With r2SCAN+rVV10, we obtain for UCdNa2Se4 (P2/m) an average Bader volume per Na atom of 9.5 Å3, an average Bader volume per Cd atom of 18.1 Å3, an average Bader volume per U atom of 20.6 Å3 and an average Bader volume per Se atom of 35.4 Å3.
Calculations on Ti4Sc3Li2N9 (C2/m) with DFT-HSE06 yield a calculated direct band gap of 1.92 eV, a theoretical density of 4.34 g/cm³ and an energy above the convex hull of competing phases of 42 meV atom⁻¹.